Calculated properties

rutile SnO2 (space group P42/mnm, no. 136) (-1.5% biaxial strain in the (001) plane) was studied in GGA-PBEsol, where its lattice strain perpendicular to the (001) planes equals 1.135 %.
ordered Mg0.5Cd0.5S (space group P-4m2, no. 115) (+2% biaxial strain in the (001) plane) was studied in GGA-PBEsol, where its lattice strain perpendicular to the (001) planes equals -3.146 %.
rutile IrO2 (-2.4% biaxial strain in the (001) plane) was studied in GGA-PBEsol, where its lattice strain perpendicular to the (001) planes equals 1.517 %.
Within GGA-PBEsol, La2O2Te (space group I4/mmm, no. 139) (+4.5% biaxial strain in the (001) plane) is found to have a lattice strain perpendicular to the (001) planes of -3.739 %.
Zn2SSe (space group P-4m2) (+1.5% biaxial strain in the (001) plane) was studied in GGA-PBEsol, where its lattice strain perpendicular to the (001) planes equals -1.836 %.
Sr2ZnN2 (space group I4/mmm, no. 139) (+1.5% biaxial strain in the (001) plane) was studied in GGA-PBEsol, where its lattice strain perpendicular to the (001) planes equals -0.587 %.
Within GGA-PBEsol, GeSiO4 (space group P-421m) (-1.2% biaxial strain in the (001) plane) is found to have a lattice strain perpendicular to the (001) planes of 0.719 %.
Within GGA-PBEsol, gamma-TiAl (space group P4/mmm) (+3% biaxial strain in the (001) plane) is found to have a lattice strain perpendicular to the (001) planes of -3.514 %.
Within r²SCAN, InAl2NAs2 (space group I-4m2, no. 119) (+1% biaxial strain in the (001) plane) is found to have a lattice strain perpendicular to the (001) planes of -1.286 %.
Within GGA-PBEsol, InAl2P2As (space group I-4m2, no. 119) (-3% biaxial strain in the (001) plane) is found to have a lattice strain perpendicular to the (001) planes of 3.105 %.
Within GGA-PBEsol, D022 TiAl3 (+1.5% biaxial strain in the (001) plane) is found to have a lattice strain perpendicular to the (001) planes of -0.624 %.
Within GGA-PBEsol, InBN2 (space group P-4m2, no. 115) (+0.5% biaxial strain in the (001) plane) is found to have a lattice strain perpendicular to the (001) planes of -0.362 %.